ThTiO4 in I41/a
functional: r²SCAN
volume of the unit cell (Z = 4): 314.2 Å³

orthorhombic V3Ru in Immm, orthorhombic
functional: HSEsol+SOC
volume of the unit cell (8 atoms): 101.3 Å³

Zn2SiSe4 in I-42m
functional: HSE
volume of the unit cell (Z = 2): 341.2 Å³

La2NiBi in Pnma
functional: r²SCAN+rVV10
volume of the unit cell (Z = 4): 459.2 Å³